Simulation summary

ZnS (P6$_3$mc), T/K = 600 by r2SCAN → median MFP of heat-carrying phonons 86 nm, v$_{median}$ of heat-carrying phonons 2.4 km/s, median phonon lifetime (heat-carrying modes) 42 ps
Cs$_3$AuF$_7$ (P4/mbm) by HSE06 → calculated E$_{gap}$ 2.13 eV
ordered SrIr$_2$Sn$_{0.5}$Ge$_{1.5}$ (P$\bar{4}$m2) by r2SCAN → strontium 4d density of states at the Fermi energy per eV per strontium atom 0.34, iridium 5d density of states at the Fermi energy per eV per iridium atom 0.42, tin 5s density of states at the Fermi energy per eV per tin atom 0.057, tin 5p density of states at the Fermi energy per eV per tin atom 0.40, germanium 4s density of states at the Fermi energy per eV per germanium atom 0.048, germanium 4p density of states at the Fermi energy per eV per germanium atom 0.30
TlSbP$_2$S$_6$ (P2$_1$), V$_{\mathrm{S}}$, position 2a, x/a = 0.09, y/b = 0.7, z/c = 0.23 by r2SCAN+rVV10 with HSE06 band edges → spectral width of the emission at room temperature (e⁻ capture, initial q = +1) 0.51 eV
wurtz-kesterite Li$_2$ZnSnSe$_4$, H$_{\mathrm{i}}$ by r2SCAN with HSE06 band edges (remark: further charges may be stable) → trap level E$_t$ − E$_v$ (1−/1+) 1.67 eV, trap depth E$_c$ − E$_t$ (1−/1+) 0.90 eV
Li$_3$MnAl$_2$NbO$_7$ (P3m1) by r2SCAN+U → energy lowering from the trial's own spin structure to the most stable one found, whether collinear or non-collinear 36.6 meV per magnetic atom, non-collinear energy gain ΔE at fixed cell and atomic positions 55.4 meV per magnetic atom, relative spin angle θ for the closest neighbors that are not collinear 120 degrees, noncollinear (NCL) energy gain ΔE vs. the lowest collinear (CL) state 36.6 meV per magnetic atom, noncoplanar energy gain ΔE vs. the lowest collinear or coplanar spin arrangement 0.0 meV per magnetic atom, stabilisation of the most favourable collinear or non-collinear magnetic structure with respect to FM 423 meV per magnetic atom
LaTiBi (112) (P4/nmm) by r2SCAN → E$_{vac}$ − E$_F$ 2.86 eV
PbS (100) on top of GaGeTe (0001), coincidence cell 2 by r2SCAN+rVV10 → W$_{sep}$ 0.309 J/m2, minimum interfacial distance 3.61 Å, potential step due to the interface dipole 0.00345 eV
Ba$_3$ZnIn (Cmcm) by linear response in r2SCAN → λ 0.34
Fr2CdSe2 (Ibam), Ga substituting for Cd, 1 in 6 by r2SCAN (remark: doubtful: the moment doesn't fit the electron count, so bands are partly filled on this k-mesh) → calculated largest energy gap near the Fermi level 1.744 eV, calculated occupied-unoccupied gap 0.000 eV
Ti2GeC MAX phase (P63/mmc) by r2SCAN → pressure shift rate of the highest-frequency vibrational mode 4.2 cm-1/GPa, γ$_i$ of the highest-frequency mode 1.10, lowest Grüneisen parameter among modes from 50 cm-1 upward 0.98, elastic bulk modulus 166 GPa; vs lab value: bulk modulus 211 GPa (298 K, compression)
Mo (I4/mmm) by LDA (remark: doubtful: the cell is unstable against strain in DFT) → elastic modulus C$_{11}$ 403.4 GPa, elastic modulus C$_{12}$ 247.9 GPa, elastic modulus C$_{13}$ 197.5 GPa, elastic modulus C$_{33}$ 363.6 GPa, elastic modulus C$_{44}$ 38.84 GPa